Formula	Space group	Functional	Result
SrPbAsI	Pmm2, #25	PET-MAD-S 1.6+D3(BJ) (machine-learned potential)	cell volume 184.6 Å³; number of atoms in the cell 4; volume per atom 46.14 Å³
Sn3PbSe4	Pm-3m	PET-OMAD-S (machine-learned potential)	cell volume 214.8 Å³; number of formula units Z 1; volume per atom 26.85 Å³